Within DFT-r2SCAN, Ag2IrO4 [C2/m] is found to have a cell volume (Z = 2) of 178.1 Å³. Within DFT-PBEsol, LaGa2 [P6/mmm] is found to have a unit cell volume (3 atoms) of 69.15 Å³. AlCuO₂ [R3m] was studied in MACE-MPA-0 (machine-learned potential), where its unit cell volume (hexagonal axes, 12 atoms) equals 138.8 Å³. InS₂Sc [P6₃/mmc] was studied in PBEsol+D3(BJ)-ATM, where its unit-cell volume (8 atoms) equals 164.7 Å³. Cs2TeN2 [R-3m] was studied in DFT-HSE06, where its volume of the unit cell (hexagonal axes) equals 558.8 Å³ and its number of formula units Z equals 3. Pt₂Si [Pnma] was studied in SevenNet-l3i5 (machine-learned potential), where its cell volume equals 181.3 Å³ and its number of formula units Z equals 4. Within DFT-r2SCAN, NP₂W₃ [P6̄2c] is found to have a unit-cell volume of 158.4 Å³ and a number of formula units Z of 2. MoRu₃Si₂ [P4/mmm] was studied in rSCAN, where its volume of the conventional unit cell (6 atoms) equals 78.61 Å³. Within r2SCAN+rVV10, FeGePdS₄Sn [P2₁/c] is found to have a unit cell volume (Z = 8) of 1137 Å³. Within MACE-MPA-0 (machine-learned potential), Au₄Mo [I4/m] is found to have a cell volume V of 173.9 Å³, a number of atoms in the cell of 10 and a volume per atom of 17.39 Å³. KMn4Sb3 [P4/mmm] was studied in DFT-r2SCAN, where its unit cell volume (Z = 1) equals 214.0 Å³ and its volume per atom equals 26.75 Å³. Within DFT-r2SCAN, AlLu₂O₆Sc [P2₁/c] is found to have a unit-cell volume (Z = 2) of 217.8 Å³ and a volume per atom of 10.89 Å³.